DFT results

With DFT (r2SCAN), we obtain for BaPdCdGa (space group R3m) (+1% uniaxial strain along [0001]) an average lateral strain of -0.283 %.

With DFT (PBEsol), we obtain for Ruddlesden-Popper Sr2TiO4 (space group I4/mmm, no. 139) (uniaxial [110] strain of +4.5%) an average lateral strain of -1.014 %.

Calculations on ZrMo2O8 (space group P-3m1) (-2% uniaxial strain along [11-20]) with rev-vdW-DF2 yield an average lateral strain of 0.726 %.

With r2SCAN+D3(BJ), we obtain for 1T-TiSe2 (uniaxial [11-20] strain of +1.2%) an average lateral strain of -0.303 %.

Calculations on MgCd2Hg2Se5 (space group I-4m2, no. 119) (uniaxial [110] strain of -3.6%) with hybrid DFT (HSE06) yield an average lateral strain of 1.507 %.

With DFT (r2SCAN), we obtain for TiPd2 (space group I4/mmm, no. 139) (uniaxial [001] strain of -1%) an average lateral strain of 0.371 %.

With DFT (r2SCAN), we obtain for NbC (space group P-6m2, no. 187) (uniaxial [0001] strain of +0.8%) an average lateral strain of -0.181 %.

Calculations on In5GaAlN7 (space group R3m) (-1.5% uniaxial strain along [0001]) with DFT (r2SCAN) yield an average lateral strain of 0.305 %.

Calculations on IrIn2 (space group Fddd, no. 70) (uniaxial [100] strain of -1.5%) with DFT (r2SCAN) yield an average lateral strain of 0.515 %.

Calculations on HfZrTi2S8 (space group P3m1) (-2% uniaxial strain along [11-20]) with r2SCAN+D3(BJ) yield an average lateral strain of 0.359 %.

With DFT (r2SCAN), we obtain for Ga2AlN3 (space group I-4m2, no. 119) (uniaxial [110] strain of +0.8%) an average lateral strain of -0.279 %.

With DFT (r2SCAN), we obtain for Ni5SiAs (space group P4/mmm) (-0.5% uniaxial strain along [001]) an average lateral strain of 0.217 %.